Task: estimate the r2SCAN+U shifted to the HSE06 gap result for monoclinic SrLaVO4 [Cc].
Answer: refractive index at long wavelengths 2.18, electronic permittivity 4.77, refractive index at 589 nm 2.37, birefringence at long wavelengths 0.332, birefringence at 589 nm 0.675 and onset of direct absorption at 1 per μm 2.76 eV

Task: estimate the TASK result for a (001) film of Mn4Al3 (about 10 Å thick ({100} on the underlying cubic axes), with Ga for the outermost Al).
Answer: net magnetic moment 1.83 μB per atom

Q: What does DFT-r2SCAN give for orthorhombic GdZn2 [Imma]?
A: The elastic constant (C11) is 136 GPa, the elastic constant (C12) is 40.2 GPa, the elastic constant (C13) is 54.3 GPa, the elastic constant (C22) is 93.9 GPa, the elastic constant (C23) is 50.0 GPa and the elastic constant (C33) is 80.0 GPa.

Task: estimate the DFT (LDA) result for Bi2OSe2 [Cmc21] (remark: doubtful: it includes the strain energy of another functional's geometry).
Answer: formation energy -0.68 eV per atom

Q: What does DFT-r2SCAN give for LaAgW2O8 [C2/m]?
A: The mean Bader charge (Ag) is 0.75 e, the mean Bader charge (La) is 2.30 e, the mean Bader charge (W) is 3.07 e and the mean Bader charge (O) is -1.15 e.

Task: estimate the r2SCAN+rVV10 result for Nb3VTe6 [P6322].
Answer: site moments (V) 2.12 μB

Q: What does PBEsol+DMFT give for tetragonal Sr2TiMoO6 [P4/mmm]?
A: The largest lasting moment of a d shell in the paramagnet is 0.995 μB, the largest instantaneous moment of a d shell is 1.881 μB and the mass enhancement of the quasiparticles is 2.014.

Q: What does r2SCAN+rVV10 give for monoclinic LaSb3S6 [P21/m]?
A: The field gradient Vzz (La) is -4.01 ×10²¹ V/m², the field gradient's asymmetry (La) is 0.43, the quadrupole coupling size (La) is 20.0 MHz and the highest NQR line (La) is 4.20 MHz.

Q: What does r2SCANh give for monoclinic Cu16Cd7PtSi8Te8S24 [Cm]?
A: The density is 4.98 g/cm³ and the energy above competing phases is 76 meV/atom.

Task: estimate the MACE-MPA-0 (machine-learned potential) result for monoclinic Ba2GaSnAs [P21/m] (remark: without LO-TO splitting).
Answer: highest zone-center phonon frequency 233 cm⁻¹

Q: What does DFT-HSE06 give for NiCl6F2 [C2/m]?
A: The sizes of the largest moments within atomic spheres (Ni) is 1.58 μB and the sizes of the largest moments within atomic spheres (Cl) is 0.21 μB.

Q: What does DFT-r2SCAN give for tetragonal Zr2MoPd [P4/mmm]?
A: The colour CIELAB (L*) is 81, the colour CIELAB (a*) is -3, the colour CIELAB (b*) is 0.00 and the colour CIELAB (C*) is 3.

Q: What does DFT-r2SCAN give for trigonal YSc2N3 [P-3m1]?
A: The lattice thermal conductivity in its best direction at 300 K by the Boltzmann equation in r2SCAN is 16.41 W/(m K), the mean lattice thermal conductivity with one isotope of each element at 300 K by the Boltzmann equation in r2SCAN is 15.89 W/(m K), the share of the heat-carrying phonons' scattering that is by four-phonon collisions at 300 K by the Boltzmann equation in r2SCAN is 5.5 %, the free path beyond which half of the heat is carried at 300 K by the Boltzmann equation in r2SCAN is 39.7 nm, the lattice thermal conductivity along a at 300 K by the Boltzmann equation in r2SCAN is 16.41 W/(m K) and the lattice thermal conductivity along b at 300 K by the Boltzmann equation in r2SCAN is 16.41 W/(m K).

Q: What does DFT-PBEsol give for V8Au [I4/mmm]?
A: The density of states within about 0.2 eV of the Fermi level is 0.988 states/eV per atom, the shear modulus (Hill average) is 70.09 GPa, the Young's modulus (Hill average) is 188.5 GPa, the elastic constant C11 is 298.6 GPa, the elastic constant C12 is 158.9 GPa and the elastic constant C13 is 151.6 GPa.

Q: What does r2SCAN + SOC give for cubic double perovskite Ba2YRuO6?
A: The magnetic anisotropy constant is 0.10 MJ/m³ and the magnetic anisotropy energy is 0.092 meV per magnetic atom.

Task: estimate the r2SCAN with HSE06 band edges result for Fe3Cr on amorphous ZrO2 (remark: a learned potential made the glass; doubtful).
Answer: hole barrier 3.75 eV

Q: What does DFT-r2SCAN give for orthorhombic CoZn5 [Cmmm]?
A: The mean Bader charge (Co) is -0.14 e and the mean Bader charge (Zn) is 0.03 e.

Task: estimate the DFT-r2SCAN result for orthorhombic Sc3S [Cmcm].
Answer: bulk modulus 74 GPa

Q: What does DFT-r2SCAN give for cubic YMgPdZn [F-43m]?
A: The mean interband ε2 from 800 to 2500 nm is 26.

Task: estimate the DFT-r2SCAN result for 6H-ZnSe.
Answer: percent change of axes for 1 percent of volume (a) 0.34 and percent change of axes for 1 percent of volume (c) 0.32

Q: What does r2SCAN+rVV10 give for amorphous C41N13O7Si39 (mass density 2.547 g cm⁻³) (remark: a learned potential made the glass)?
A: The Cahill-Pohl minimum thermal conductivity at 300 K is 1.5 W/(m K), the Cahill-Pohl minimum thermal conductivity at high temperature is 2.2 W/(m K), the longitudinal speed of sound is 9.44 km/s and the transverse speed of sound is 5.66 km/s.

Q: What does r2SCAN+rVV10 give for a P21/c SrNb2O6(101)/P21 Te2O5(001) stack?
A: The work of separation is 0.99 J/m², the shortest distance across is 1.91 Å and the interface dipole is 0.04 eV.

Q: What does DFT-r2SCAN give for cubic Zr6Tl2H [Fm-3m]?
A: The electrons per atom (filled shells, Zr 4d) is 3.1, the band centre from the Fermi level (filled shells, Zr 4d) is -1.49 eV, the electrons per atom (filled shells, Tl 6s) is 1.2, the band centre from the Fermi level (filled shells, Tl 6s) is -7.56 eV, the electrons per atom (filled shells, Tl 6p) is 2.5 and the band centre from the Fermi level (filled shells, Tl 6p) is -2.38 eV.

Q: What does DFT-HSE06 give for rhombohedral Sr3EuRhO6 [R-3c]?
A: The electronic permittivity is 4.28, the refractive index is 2.07, the birefringence is 0.235, the reflectance below the gap is 0.121 and the electronic polarisability is 19.8 Å³ per formula unit.